Calculated properties

1. TiVO3 [R3c]: r²SCAN+U Cv (T = 50 K) 6.0 J/(mol K), Cv (T = 100 K) 29.0 J/(mol K), Cv (T = 200 K) 72.0 J/(mol K), Cv (T = 298 K) 94.5 J/(mol K), Cv (T = 600 K) 115.5 J/(mol K), Cv (T = 1000 K) 121.5 J/(mol K)
2. amorphous C40H38Si22 at 1.772 g/cm³: r²SCAN+rVV10 (remark: a learned potential made the glass) S_vib(300 K) 0.955 k_B per atom, ZPVE 181 meV/atom